Computed values

| formula | space group | method | largest spin moment within a sphere [μB] |
|---|---|---|---|
| Bi2CuTi6 | P-62m | r2SCAN meta-GGA | 0.67 |
| Mn3PSe8 | R-3m | r²SCAN+rVV10 | 3.08 |